First-principles data

We ran r²SCAN+rVV10 on Co1 Nb4 Te4 [Pbam, orthorhombic] and found that its volume per atom is 26 A^3/atom. When Te4 V1 Zr2 [P-1, triclinic] is calculated with PBEsol, the volume per atom is 25 A^3/atom. We ran HSE06 on As2 Nb1 Zr1 [P63mc, hexagonal] and found that its volume per atom is 19 A^3/atom. When Al2 Mg1 Se4 [I-42m, tetragonal] is calculated with r²SCAN+rVV10, the volume per atom is 25 A^3/atom.